DFT results

PET-OMAD-S (machine-learned potential) run on bcc thallium finished: unit cell volume (2 atoms) = 56.98 Å³
r2SCAN run on Ba₄CuO₄ (Cmcm, No. 63) finished: volume of the unit cell = 2920 Å³, number of formula units Z = 16
PBEsol run on RbSnInBr4Cl2 (C2) finished: volume of the unit cell (Z = 2) = 656.2 Å³
PBEsol run on SrGaN (P4/nmm) finished: unit-cell volume = 109.4 Å³, number of formula units Z = 2, volume per atom = 18.23 Å³
SOGGA11 run on TiCu2 (Fd-3m) finished: unit-cell volume = 357.4 Å³, number of atoms in the cell = 24
r²SCAN+rVV10 run on BaGe2Te5 (I-42m) finished: unit cell volume (Z = 4) = 1448 Å³
HSE06 run on ReIr₅ (Cmmm, No. 65) finished: unit cell volume = 168.6 Å³, number of atoms in the cell = 12, volume per atom = 14.05 Å³
PET-OMAD-S (machine-learned potential) run on Ba₂SrAl₂As₄ (C2/m, No. 12) finished: conventional cell volume (Z = 2) = 493.1 Å³
PBE run on Ga₆AlSb₂As₅ (Cm, No. 8) finished: volume of the conventional unit cell = 713.0 Å³, number of atoms in the cell = 28
rSCAN run on CrTaC2 (R-3m) finished: unit cell volume (hexagonal axes, 12 atoms) = 122.0 Å³
PBEsol run on Cs2KRhCl6 (Fm-3m) finished: unit cell volume = 1165 Å³, number of formula units Z = 4, volume per atom = 29.12 Å³
PBE run on Ni₂AuBi (Fm-3m, No. 225) finished: unit cell volume = 264.8 Å³, number of atoms in the cell = 16
PBE run on Na₆SiTe (P-6m2, No. 187) finished: volume of the conventional unit cell = 232.6 Å³, number of atoms in the cell = 8, volume per atom = 29.08 Å³
r2SCAN run on Ti4SiC2S (P-6m2) finished: volume of the conventional unit cell (Z = 1) = 101.6 Å³, volume per atom = 12.69 Å³
LDA run on Co₂PAs (P-6m2, No. 187) finished: unit cell volume = 48.61 Å³, number of formula units Z = 1, volume per atom = 12.15 Å³
r2SCAN run on Gd₂Cu₂InH₂ (P4/mbm, No. 127) finished: conventional cell volume = 222.0 Å³, number of formula units Z = 2, volume per atom = 15.86 Å³